Calculations on the (111) surface of Ba2TmNbO6 [Fm-3m] (outermost layer half a layer of Tm, subsurface BaO3, from the bulk band edges) with HSE06 (remark: 4f levels left out) yield a surface ionization energy of 3.84 eV.
With r2SCAN+rVV10, we obtain for the (100) surface of Ba(OH)I [Pnma] (outermost layer H, subsurface Ba, from the bulk band edges) a surface ionization energy of 5.17 eV.
With r2SCAN, we obtain for the (010) surface of MgP4 [P21/c] (outermost layer P, subsurface P, from the bulk band edges) a surface ionization energy of 5.19 eV.
Calculations on the (100) surface of BaZnO2 [Pna21] (film thickness 12.6 Å) with HSE12 yield a surface ionization energy of 3.82 eV.